{"formula": "C12H10P2Te2", "sg": "P1", "xc": "LDA", "directional harmonic mean hole mass ⟨1/m_h*⟩⁻¹ [m0]": 0.998}
{"formula": "TlRbLi₂TeSe", "sg": "Pm", "case": "+1.5% (001) biaxial strain", "xc": "PET-OMat-S (machine-learned potential)", "energy difference ΔE with respect to the unstrained lattice [meV/atom]": 1.446, "direction-averaged in-plane stress σ_ip (positive for tension) [GPa]": 0.506}
{"formula": "La₃BiS₆", "sg": "Cmc2₁", "xc": "r2SCAN+rVV10", "density [g cm⁻³]": 4.98}
{"formula": "BeCrSnF₆", "sg": "P1", "xc": "r2SCAN+U+rVV10", "electric field gradient (EFG) V_zz at beryllium nuclei [×10²¹ V/m²]": -0.17, "Be quadrupolar asymmetry parameter η_Q": 0.67, "modulus of the beryllium nuclear quadrupole coupling e²Qq/h [MHz]": 0.218, "Be NQR frequency ν_NQR (highest line) [MHz]": 0.117, "electric field gradient (EFG) V_zz at chromium nuclei [×10²¹ V/m²]": -3.73, "Cr quadrupolar asymmetry parameter η_Q": 0.08}